DFT results

With DFT (r2SCAN), we obtain for monoclinic CGe2Mn2Sc2 (C2/m) a magnetic moment of 0.00 μB per formula unit.
Calculations on orthorhombic NaNiO4Sb (Imma) with PBE+U yield a magnetic moment of 0.00 μB per formula unit.
With DFT (LDA), we obtain for hexagonal CoFeGa (P63/mmc) a magnetic moment of 3.14 μB per formula unit.
Calculations on tetragonal CoMnPt (I4mm) with DFT (LDA) yield a magnetic moment of 0.00 μB per formula unit.
With hybrid DFT (HSE06), we obtain for trigonal MnNiO6Pd (P312) (remark: another spin order may be lower) a magnetic moment of 3.00 μB per formula unit.
Calculations on tetragonal CuNb2Si2 (P4/mbm) with r2SCAN+rVV10 yield a magnetic moment of 0.00 μB per formula unit.
Calculations on orthorhombic CdPSbSn (I212121) with r2SCAN+rVV10 yield a magnetic moment of 0.00 μB per formula unit.
Calculations on tetragonal BMoO4 (I-4) with DFT (r2SCAN) (remark: another spin order may be lower) yield a magnetic moment of 1.00 μB per formula unit.
With DFT (r2SCAN), we obtain for Th3IrGa5 (P-62m) a magnetic moment of 0.00 μB per formula unit.
With DFT (r2SCAN), we obtain for tetragonal Ag2CsSb2 (I4/mmm) a magnetic moment of 0.00 μB per formula unit.
Calculations on orthorhombic HfLaO5Sc (Pna21) with DFT (r2SCAN) yield a magnetic moment of 0.00 μB per formula unit.
With rSCAN, we obtain for FeAl (Pm-3m) (remark: other calculations of this phase find no net moment) a magnetic moment of 0.80 μB per formula unit.
Calculations on trigonal DyLiS2 (P-3m1) with r2SCAN+rVV10 (remark: 4f moments left out) yield a magnetic moment of 0.00 μB per formula unit.
With r2SCAN+SOC, we obtain for cubic SrVO3 (Pm-3m) a magnetic moment of 0.99 μB per formula unit.
With DFT (LDA), we obtain for cubic Co4Ge3Mo4Si (P-43m) (remark: another spin order may be lower) a magnetic moment of 2.85 μB per formula unit.
With r2SCAN+U, we obtain for orthorhombic FeLi2MnO4 (Imma) (remark: the magnetic order is undecided) a magnetic moment of 5.00 μB per formula unit.
Calculations on Ca2Cu3O4Cl2 (I4/mmm) with hybrid DFT (HSE06) yield a magnetic moment of 3.00 μB per formula unit.
With DFT (r2SCAN), we obtain for RbAs (P3121) a magnetic moment of 0.00 μB per formula unit.
With DFT (r2SCAN), we obtain for CeFe2Al8 (Pbam) a magnetic moment of 0.00 μB per formula unit.
Calculations on cubic Ge2Pd (Pa-3) with DFT (r2SCAN) yield a magnetic moment of 0.00 μB per formula unit.
With DFT (r2SCAN), we obtain for CsMnCu3Au4 (Cm) a magnetic moment of 0.00 μB per formula unit.
Calculations on Ti2NbMo (Fm-3m) with DFT (r2SCAN) yield a magnetic moment of 0.00 μB per formula unit.
Calculations on tetragonal Ir4Mn5 (I4/mmm) with DFT (PBEsol) (remark: not the ground state; doubtful) yield a magnetic moment of 7.24 μB per formula unit.
With DFT (r2SCAN), we obtain for hexagonal Cs2Ni3Sn7 (P6/mmm) a magnetic moment of 0.00 μB per formula unit.
With DFT (r2SCAN), we obtain for hexagonal Al2La6Pd (P-62m) a magnetic moment of 0.00 μB per formula unit.
With DFT (PBE), we obtain for cubic Ca6Mg17Mn6 (Fm-3m) (remark: another spin order may be lower) a magnetic moment of 22.53 μB per formula unit.
Calculations on monoclinic BaGe7N10 (Pc) with r2SCAN+rVV10 yield a magnetic moment of 0.00 μB per formula unit.
Calculations on HfFeSb (Pmc21) with DFT (PBE) yield a magnetic moment of 0.00 μB per formula unit.
With DFT (r2SCAN), we obtain for tetragonal Sb8ScSe8Ta40 (P4/mmm) a magnetic moment of 0.00 μB per formula unit.
Calculations on alpha-ruthenium tetraphosphide (P21/c) with r2SCAN+rVV10 yield a magnetic moment of 0.00 μB per formula unit.
With DFT (r2SCAN), we obtain for monoclinic B5Ge2Li5O20Ti3 (C2) a magnetic moment of 0.00 μB per formula unit.
With DFT (r2SCAN), we obtain for CaC2-type LuC2 (I4/mmm) a magnetic moment of 0.00 μB per formula unit.